trigonal CrI6Nb in #162 / r²SCAN / unit cell volume (Z = 1) 315.6 Å³
cubic Ga16Pt7Ti6 in #225 / r²SCAN / conventional cell volume 1833 Å³ / number of formula units Z 4
orthorhombic F3HHf2Te2 in #69 / PET-MAD-S 1.6 (machine-learned potential) / volume of the unit cell (32 atoms) 750.1 Å³
Zr2TiNS2 in P63/mmc / r²SCAN / unit-cell volume (12 atoms) 180.0 Å³
In2GaAlS6 in R3 / GGA-PBE / conventional cell volume (hexagonal axes) 610.5 Å³ / number of formula units Z 3
tetragonal Ga3Rh in #136 / vdW-DF3-opt2 / cell volume 281.9 Å³ / number of atoms in the cell 16
Ga2AsSb in Pmn21 / LDA / unit-cell volume 199.5 Å³ / number of formula units Z 2
InOF in P21/c / r²SCAN+SOC / volume of the conventional unit cell (Z = 4) 150.9 Å³ / volume per atom 12.57 Å³
orthorhombic HgO18W6 in #26 / HSE06 / unit-cell volume 726.5 Å³ / number of formula units Z 2 / volume per atom 14.53 Å³
monoclinic BaCaLiMgZn2 in #6 / GGA-PBE / unit cell volume 312.2 Å³ / number of atoms in the cell 12
tetragonal PtRu3 in #139 / GGA-PBEsol / cell volume V 219.1 Å³ / number of formula units Z 4 / volume per atom 13.69 Å³
MgCdSi2Se6 in C222 / r²SCAN / unit cell volume 534.4 Å³ / number of formula units Z 2
K4MgCdSn2 in P-6m2 / r²SCAN / unit cell volume 289.5 Å³ / number of atoms in the cell 8
rock-salt PY / GGA-PBEsol / volume of the unit cell (8 atoms) 176.0 Å³
LaNiRuGe2 in I-4m2 / HSE12 / unit-cell volume 178.1 Å³ / number of atoms in the cell 10
orthorhombic Si4TaTi2V in #47 / PET-OMat-S (machine-learned potential) / unit cell volume (8 atoms) 116.8 Å³
rhombohedral PbS2Zn in #160 / PET-OMat-S (machine-learned potential) / unit cell volume (hexagonal axes) 324.9 Å³ / number of formula units Z 3 / volume per atom 27.08 Å³
orthorhombic AgSSb in #62 / r²SCAN+D3(BJ)-ATM / conventional cell volume 320.4 Å³ / number of formula units Z 4
monoclinic Hf6SbTe in #5 / r²SCAN / cell volume (Z = 4) 707.2 Å³
rhombohedral Al2BiSe in #166 / PET-MAD-S 1.6 (machine-learned potential) / conventional cell volume (hexagonal axes, 12 atoms) 274.0 Å³
orthorhombic Mg2S3TeZn2 in #38 / GGA-PBE / unit-cell volume 383.3 Å³ / number of atoms in the cell 16
tetragonal Li4MgP2 in #136 / r²SCAN (remark: doubtful: two programs disagree under PBEsol) / unit-cell volume 211.4 Å³ / number of formula units Z 2
SrCaSc2P2O2 in Pm / PBEsol0+SOC / unit cell volume 176.3 Å³ / number of formula units Z 1 / volume per atom 22.04 Å³
monoclinic Cd2HgMgS4 in #8 / SevenNet-l3i5+D3(BJ) (machine-learned potential) / unit cell volume (16 atoms) 394.6 Å³
ZnBeSi2N4 in Pc / r²SCAN / unit cell volume 148.8 Å³ / number of formula units Z 2
orthorhombic MoO3 in #63 / rev-vdW-DF2 / cell volume 203.6 Å³ / number of atoms in the cell 16
trigonal CdMgTe2 in #156 / SevenNet-l3i5 (machine-learned potential) / unit-cell volume (12 atoms) 426.2 Å³
α-MoSi2 in I4/mmm / LAK / unit cell volume 81.12 Å³ / number of formula units Z 2 / volume per atom 13.52 Å³
Ca3Ag3AsP2 in P-6 / GGA-PBEsol / cell volume V (9 atoms) 176.7 Å³
Ti4BiSb in I4mm / r²SCAN / cell volume 238.8 Å³ / number of atoms in the cell 12 / volume per atom 19.90 Å³
orthorhombic Ni2Rh in #71 / r²SCAN / unit cell volume (6 atoms) 70.92 Å³ / volume per atom 11.82 Å³
orthorhombic CuTa2 in #69 / GGA-PBEsol / unit cell volume 188.0 Å³ / number of formula units Z 4